DFT results

Zn5S2Se2Te in I-4m2 by PBEsol → volume 22.1 Å³/atom